Compound	Symmetry	Theory	Result
hexagonal KSr2AsCl2	#187	GGA-PBEsol	cell volume V 185.1 Å³; number of formula units Z 1
Li2CuPS4	I-4	GGA-PBEsol	unit cell volume 291.9 Å³; number of atoms in the cell 16
hexagonal MgScAu2Si2	#187	HSE	unit cell volume 104.9 Å³; number of atoms in the cell 6
trigonal RbAgTiF6	#149	r²SCAN	volume of the unit cell (Z = 1) 168.7 Å³
wurtzite boron monoarsenide	-	GFN1-xTB (tight binding)	unit cell volume 52.26 Å³; number of formula units Z 2
orthorhombic La3Al2Sn2	#71	GGA-PBEsol	unit cell volume (Z = 2) 394.4 Å³
ZrNiAg2	P4/nmm	r²SCAN	unit cell volume (8 atoms) 132.6 Å³; volume per atom 16.58 Å³
orthorhombic LiAgF2	#31	GGA-PBEsol	unit cell volume 100.6 Å³; number of formula units Z 2
SnGeO4	Cmmm	CHGNet 0.3.0+D3(BJ) (machine-learned potential)	unit cell volume 131.5 Å³; number of atoms in the cell 12; volume per atom 10.96 Å³
tetragonal CsCuSe	#129	r²SCAN	volume of the conventional unit cell (6 atoms) 164.4 Å³
monoclinic aluminum orthotantalate	#12	DFT-LDA	cell volume V (24 atoms) 275.9 Å³
MgCu2SiS2TeSe	P1	GGA-PBEsol	unit cell volume (8 atoms) 168.3 Å³